DFT results

With DFT (r2SCAN), we obtain for MnRhTiS4 (Cm) (at 300 K) a force from third-order IFCs as % of that from second-order IFCs at classical thermal displacements of 20, a Γ_4ph as a percentage of Γ_total for heat-carrying phonons of 4 and a tunnelling contribution as a percentage of thermal conductivity of 9.